{"formula": "Cu3GeS4", "sg": "Pmn21", "case": "(110) surface", "xc": "r2SCAN+rVV10", "surface energy [J/m2]": 0.53}
{"formula": "Ag2I3Cl", "sg": "P-1", "case": "(10-1) surface", "xc": "r2SCAN+rVV10", "surface energy [J/m2]": 0.25}
{"formula": "6H hexagonal perovskite Ba3Cr2MoO9(21-30) slab", "xc": "r2SCAN", "surface energy [J/m2]": 1.23}
{"formula": "MnSbS2Br(001) slab", "sg": "C2/m", "xc": "r2SCAN+U+rVV10", "surface energy [J/m2]": 0.32}
{"formula": "MoZn4In7Sn4Sb16", "sg": "P-4", "case": "(102) surface", "xc": "r2SCAN+rVV10", "surface energy [J/m2]": 0.62}
{"formula": "As16S17(010) slab", "sg": "P2", "xc": "r2SCAN+rVV10", "surface energy [J/m2]": 0.17}
{"formula": "Mg2ZrIr3(010) slab", "sg": "Cmmm", "xc": "PBEsol", "surface energy [J/m2]": 2.08}
{"formula": "GdMnCu4(110) slab", "sg": "Cmmm", "xc": "r2SCAN", "surface energy [J/m2]": 1.41}
{"formula": "Pt2MoO7(111) slab", "sg": "P-1", "xc": "r2SCAN", "surface energy [J/m2]": 1.17}
{"formula": "Cs3Bi7Se12", "sg": "Cm", "case": "(31-3) surface", "xc": "r2SCAN", "surface energy [J/m2]": 0.25}
{"formula": "Heusler Co2MnSi(111) slab", "sg": "Fm-3m", "xc": "r2SCAN", "surface energy [J/m2]": 2.81}
{"formula": "L10 PtHg(201) slab", "xc": "PBEsol", "surface energy [J/m2]": 1.06}
{"formula": "Rb2ReI6(111) slab", "sg": "Fm-3m", "case": "13.0 Å film", "xc": "SevenNet-l3i5+D3(BJ) (machine-learned potential)", "remark": "not the ground state", "surface energy [J/m2]": 0.14}
{"formula": "cubic BAs", "sg": "F-43m", "case": "(110) surface, ending in BAs over BAs", "xc": "r2SCAN", "surface energy [J/m2]": 1.60}
{"formula": "Ag16Cu8AuP7Se32(010) slab", "sg": "P1", "xc": "r2SCAN", "remark": "may be polar", "surface energy [J/m2]": 0.27}
{"formula": "CaCu4P2(100) slab", "sg": "P4_2/mnm", "case": "terminated by a half-occupied layer of Ca over Cu", "xc": "r2SCAN", "surface energy [J/m2]": 1.24}